First-principles data

Crystal & Space group & Theory & Result \\
\hline
cubic intermetallic HoIr & Pm3̄m, no. 221 & r2SCAN & shear modulus 47 GPa \\
tetragonal cobalt manganese nitride CoMnN₂ & I4̄2d, no. 122 & r2SCAN & shear modulus 58.5 GPa; Young modulus 157 GPa; Poisson's ratio ν 0.35; ρ_calc 5.74 g/cm³; bulk modulus under hydrostatic loading 170 GPa; Ranganathan–Ostoja-Starzewski anisotropy index 1.1 \\
cubic intermetallic ZnInBi & F4̄3m, no. 216 & r2SCAN+rVV10 & shear modulus 10.5 GPa; Young modulus 29.4 GPa; Poisson's ratio ν 0.40; ρ_calc 8.23 g/cm³; bulk modulus under hydrostatic loading 51.1 GPa; Ranganathan–Ostoja-Starzewski anisotropy index 2.3 \\
orthorhombic ZrGeSi & Cmcm, no. 63 & r2SCAN & shear modulus 90.3 GPa; Young modulus 218 GPa; Poisson's ratio ν 0.21; ρ_calc 6.07 g/cm³; bulk modulus under hydrostatic loading 123 GPa; Ranganathan–Ostoja-Starzewski anisotropy index 0.19 \\